According to r²SCAN, Lu2PtPd (Fm-3m) has a volume of the unit cell of 318.3 Å³ and a number of formula units Z of 4.
According to r²SCAN, Zn₂ThLa (No. 123) has a volume of the conventional unit cell (Z = 1) of 101.6 Å³.